With DFT (r2SCAN), we obtain for tetragonal Hg2RhMg2 [#139] a PDOS(EF) of rhodium 4d orbitals per eV per atom of Rh of 0.43 and a PDOS(EF) of mercury 5d orbitals per eV per atom of Hg of 0.009. With r2SCAN+rVV10, we obtain for trigonal NbNaRbCl6 [#163] an in-plane (ab) electron effective mass of 5.3 mₑ and an effective electron mass in the c direction of 9.2 mₑ. Calculations on monoclinic Pd8BBi2 [#12] with DFT (r2SCAN) yield a mean Pd Bader volume of 17.1 Å3, a mean B Bader volume of 5.7 Å3 and a mean Bi Bader volume of 20.6 Å3. Calculations on Rh2Sn deposited on GaN(000-1) with r2SCAN with HSE06 band edges (remark: this method failed its lab check) yield a φBn of 1.90 eV and a φBp of 1.25 eV. Calculations on LiNbO3-type SnZnO3 with DFT (r2SCAN) yield a lowest zone-centre optic mode frequency (negative when imaginary) of 109.9 cm-1, an average high-frequency dielectric constant of 4.324 and a static refractive index n(0) averaged over directions of 2.079. Calculations on half-Heusler BiPdGd (at 300 kelvin) with r2SCAN+rVV10 yield a lattice heat conductivity of 6.7 W/mK, an isotope-pure lattice thermal conductivity (LTC) of 6.8 W/mK, a lattice thermal conductivity of a polycrystal with 100 nm grains of 4.3 W/mK, a phonon thermal diffusivity of 4.1 mm²/s, a CV/V of 1.62 MJ/(m³ K) and a Cv-weighted anharmonic phonon linewidth as % of frequency of 0.78. Calculations on tetragonal ordered CdTe0.5Se0.25S0.25 [#121] with r2SCAN+rVV10 with HSE06 band edges yield a p-type doping limit above the VBM of -0.20 eV and an EC − EF at the n-type dopability limit of -0.70 eV. Calculations on rhombohedral HfMgBi2O6 [#146] with DFT (r2SCAN) yield a largest squared electromechanical coupling factor for thickness-shear vibration of 62.3 %, a maximum e31,f of 6.49 C/m2 and a highest figure of merit for piezoelectric energy harvesting of 60.4 GPa. With DFT (PBEsol), we obtain for orthorhombic Al2ZnO4 [#63] an electron effective mass m* of 0.33 mₑ. With DFT (r2SCAN), we obtain for Ac2H4Te [R-3m] an ab-plane hole mass of 0.94 mₑ and a m*h,∥c of 1.5 mₑ. With DFT (r2SCAN), we obtain for Zn4P6ON12 [I-43m] a minimum P–N interatomic distance of 1.63 Å, a minimum Zn–N interatomic distance of 2.03 Å and a minimum Zn–O interatomic distance of 2.06 Å. With DFT (r2SCAN), we obtain for monoclinic ordered BeSnAs0.5P1.5 [#5] (at 300 kelvin) a lattice thermal conductivity along the a axis of 27 W/mK, a κL along b of 27 W/mK and a lattice thermal conductivity κl in the c direction of 29 W/mK. With PET-OMat-S (machine-learned potential), we obtain for triclinic AlGaMgSe2STe [#1] a ΔEf of -0.83 eV atom⁻¹. Calculations on tetragonal Ru4Ta3Mg [#139] with DFT (r2SCAN) yield a mean Mg Bader volume of 4.8 Å3, a mean Ta Bader volume of 13.5 Å3 and a mean Ru Bader volume of 19.4 Å3. Calculations on orthorhombic AlGaInSb3 [#44] with r2SCAN + SOC (remark: The undoped crystal's own electrons and holes change the coefficient by 10 μV/K or more up to 10¹⁸ per cm³ at 600 K and up to 10¹⁹ at 900 K, and the second set's often at heavier doping and lower temperature too. Those values, of which some even have their sign reversed, hang on the gap, and on giving electrons and holes the same relaxation time. r2SCAN usually makes a gap too narrow. HSE06 gives these bands a gap of 0.72 eV) yield an undoped thermopower at 300 K with ∇T along a of -557 μV/K, an undoped thermopower at 600 K with ∇T along a of -333 μV/K, an undoped thermopower at 900 K with ∇T along a of -266 μV/K, a b-axis Seebeck coefficient αb (undoped, T = 300 K) of -491 μV/K, a b-axis Seebeck coefficient αb (undoped, T = 600 K) of -260 μV/K and a b-axis Seebeck coefficient αb (undoped, T = 900 K) of -191 μV/K. Calculations on rhombohedral ZnGeSe2 [#160] with r2SCAN + SOC yield a spin-orbit-induced spin splitting in the valence band of 87 meV, a conduction-electron spin splitting of 0.00 meV and a spin-splitting coefficient α for conduction electrons of 0.15 eV Å. With HSE06 + SOC, we obtain for valence-band holes in tetragonal SnNa4S4 [#114] a thermoelectric power at 600 K and a carrier density of 1e+18 cm⁻³ of 701 μV/K, a thermoelectric power at 600 K and a carrier density of 1e+19 cm⁻³ of 503 μV/K, a thermoelectric power at 600 K and a carrier density of 1e+20 cm⁻³ of 308 μV/K and a thermoelectric power at 600 K and a carrier density of 1e+21 cm⁻³ of 138 μV/K. Calculations on cubic PdSbTe [#198] with DFT (r2SCAN) yield a mean Pd Bader volume of 19.4 Å3, a mean Sb Bader volume of 24.5 Å3 and a mean Te Bader volume of 28.3 Å3. With r2SCAN+U, we obtain for orthorhombic FeCsF4 [#51] an elastic tensor component C44 of 19.6 GPa, an elastic tensor component C55 of 17.3 GPa and an elastic tensor component C66 of 22.0 GPa. With DFT (r2SCAN), we obtain for K2BaPb3O8 [R3m] an in-plane (ab) electron effective mass of 0.37 mₑ and an effective electron mass in the c direction of 0.66 mₑ. Calculations on trigonal Ti6ON [#163] with r2SCAN, for the best-conducting or the mean polarisation (remark: above a zero of ε1 at 0.30 eV that is too damped to count) yield an energy of the first plasmon for the polarisation of highest conductivity or averaged over polarisations of 10.26 eV. Calculations on tetragonal ordered Mg0.4Zn0.6O [#119] with DFT (r2SCAN) yield a cell volume per atom of 11.8 Å³/atom. With r2SCAN+rVV10, we obtain for triclinic C12H28O4P2S4 [#2] a me* (18° from [100]) of 43 mₑ. Calculations on monoclinic ZnAg2CaF8 [#12] with r2SCAN+SOC yield a density of states within about 0.4 eV of the Fermi energy of 0.409 states/eV per atom.